DFT (r2SCAN) predicts that a Cl-for-O substitution neighboring a F-for-O substitution in monoclinic zirconium dioxide (P2_1/c) has a metastable E(+4/+3) - E_VBM of -0.47 eV and a metastable E(+3/+2) - E_VBM of -0.37 eV.

hybrid DFT (HSE06) predicts that an Al-for-Hf substitution neighboring a Sr-for-Hf substitution in monoclinic hafnia (remark: the host may rearrange around Al_Hf–Sr_Hf(-1)) has a metastable E(-1/-2) - E_VBM of 2.04 eV and a metastable E_CBM - E(-1/-2) of 3.65 eV.